Simulation summary

ZnGaAlSe₄ (space group I-4) | DFT-r2SCAN | largest component of the Pockels tensor 2.66 pm/V | largest EO figure of merit n³r 41.0 pm/V | maximum n³r/ε with ε along the applied field 4.48 pm/V
Al₃AsSe₃ (space group Cm) | r²SCAN and r²SCAN+rVV10 | largest component of the Pockels tensor 1.77 pm/V | largest EO figure of merit n³r 26.4 pm/V | maximum n³r/ε with ε along the applied field 3.01 pm/V
SrPdWO6 (space group P312) | DFT-r2SCAN | largest component of the Pockels tensor 1.02 pm/V | largest EO figure of merit n³r 14.6 pm/V | maximum n³r/ε with ε along the applied field 0.88 pm/V
bismuth magnesium titanate (space group R3) | DFT-r2SCAN | largest component of the Pockels tensor 13.5 pm/V | largest EO figure of merit n³r 185 pm/V | maximum n³r/ε with ε along the applied field 6.26 pm/V
diniobium pentoxide (space group P2₁2₁2₁) | DFT-r2SCAN | largest component of the Pockels tensor 3.56 pm/V | largest EO figure of merit n³r 36.5 pm/V | maximum n³r/ε with ε along the applied field 1.45 pm/V
zinc tantalate (space group Imm2) | DFT-r2SCAN | largest component of the Pockels tensor 16.0 pm/V | largest EO figure of merit n³r 173 pm/V | maximum n³r/ε with ε along the applied field 6.23 pm/V
BaGe₆N₈ (space group Imm2) | DFT-r2SCAN | largest component of the Pockels tensor 1.64 pm/V | largest EO figure of merit n³r 19.9 pm/V | maximum n³r/ε with ε along the applied field 1.51 pm/V
CaSb₂S₄ (space group C2) | r²SCAN and r²SCAN+rVV10 | largest component of the Pockels tensor 4.44 pm/V | largest EO figure of merit n³r 77.3 pm/V | maximum n³r/ε with ε along the applied field 3.40 pm/V
ordered Hf₀.₅Ti₀.₅S₃ (space group Pm) | r²SCAN and r²SCAN+rVV10 | largest component of the Pockels tensor 4.46 pm/V | largest EO figure of merit n³r 81.6 pm/V | maximum n³r/ε with ε along the applied field 9.89 pm/V
Al₇BN₈ (space group Cm) | DFT-r2SCAN | largest component of the Pockels tensor 2.32 pm/V | largest EO figure of merit n³r 21.6 pm/V | maximum n³r/ε with ε along the applied field 2.26 pm/V
BaAu2SnSe4 (space group I222) | r²SCAN and r²SCAN+rVV10 | largest component of the Pockels tensor 5.02 pm/V | largest EO figure of merit n³r 89.6 pm/V | maximum n³r/ε with ε along the applied field 6.49 pm/V
BaSrMgP₂ (space group Cmc2₁) | r²SCAN and r²SCAN+rVV10 | largest component of the Pockels tensor 2.82 pm/V | largest EO figure of merit n³r 57.9 pm/V | maximum n³r/ε with ε along the applied field 3.91 pm/V
Cu2InAlTe4 (space group I-4) | r²SCAN and r²SCAN+rVV10 | largest component of the Pockels tensor 5.12 pm/V | largest EO figure of merit n³r 159 pm/V | maximum n³r/ε with ε along the applied field 13.5 pm/V
dialuminium titanium pentaoxide (space group Cmc2₁) | DFT-r2SCAN | largest component of the Pockels tensor 3.21 pm/V | largest EO figure of merit n³r 23.6 pm/V | maximum n³r/ε with ε along the applied field 1.80 pm/V
bismuth indate (space group R3c) | DFT-r2SCAN | largest component of the Pockels tensor 16.7 pm/V | largest EO figure of merit n³r 205 pm/V | maximum n³r/ε with ε along the applied field 7.36 pm/V
CdGaAsS (space group R3m) | DFT-r2SCAN | largest component of the Pockels tensor 3.04 pm/V | largest EO figure of merit n³r 66.6 pm/V | maximum n³r/ε with ε along the applied field 5.90 pm/V